Computed values

| compound | symmetry | case | functional | remark | acceptor ionisation energy (EA − EV) [eV] | deepest defect transition level, from the nearer of the VBM and CBM [eV] |
|---|---|---|---|---|---|---|
| orthorhombic CdSeTe4Zn4 | Imm2, no. 44 | Si_Se center | r2SCAN+rVV10, against HSE06's band edges | - | 0.64 | 0.73 |
| orthorhombic BeHg2Te3 | Cmc2_1, no. 36 | As_Te center | a hydrogen-like model (on r2SCAN+rVV10's band mass) | a hydrogen-like estimate | 0.02 | 0.02 |